Within HSE06, CaNiCo2O6 (Pnma) is found to have a theoretical band gap Eg of 1.8 eV.

LaCuF₆ (#166) was studied in r²SCAN, where its distance between the nearest copper and fluorine atoms equals 1.87 Å and its distance between the nearest lanthanum and fluorine atoms equals 2.59 Å.